Computed values

Crystal & Space group & System & Theory & Remark & Highest phonon wavenumber at q = 0 (without LO–TO splitting) [cm-1] \\
\hline
F & C2/m & - & rVV10 & without LO-TO splitting & 906 \\
K₂HgSiSe₄ & I4̄2m & +1.2% uniaxial strain along [001] & r2SCAN & without LO-TO splitting & 396 \\
LiNbO2 & P63/mmc & +1% uniaxial strain along [11-20] & PBEsol & without LO-TO splitting & 700 \\
CuPdF₅ & Immm & - & PBEsol+U & has imaginary modes; without LO-TO splitting & 761 \\
SbAsSe₃ & Pnma & - & r2SCAN+rVV10 & without LO-TO splitting & 241 \\
CoU₂O₆ & P321 & - & r2SCAN+U & without LO-TO splitting & 738 \\
Ca₂Au₃Si & R3̄m & - & r2SCAN & without LO-TO splitting & 234 \\
RuCoPbO6 & P312 & at 2 GPa & MACE-MPA-0 (machine-learned potential) & without LO-TO splitting & 572 \\
Cu₃In & Pm3̄m & - & r2SCAN & without LO-TO splitting & 208 \\
Al₇Sn₃ & C2/m & - & PBEsol & without LO-TO splitting & 239 \\
Zr3Ru3GeSi2 & P-62m & - & SevenNet-0 (machine-learned potential) & without LO-TO splitting & 321 \\
Mg₆CuGa & I4/mmm & - & SevenNet-0 (machine-learned potential) & without LO-TO splitting & 216 \\
Pt₄TiGa₃Ge₄ & P4̄3m & - & MACE-MPA-0 (machine-learned potential) & without LO-TO splitting & 215 \\
La₃FeGe & P4mm & - & PET-OMat-S (machine-learned potential) & without LO-TO splitting & 171 \\
Cu₂PdZn₄ & I4/mmm & - & PBEsol & without LO-TO splitting & 262 \\
POFCl₂ & P2₁/c & at 6 GPa & r2SCAN+D3(BJ) & without LO-TO splitting & 1338 \\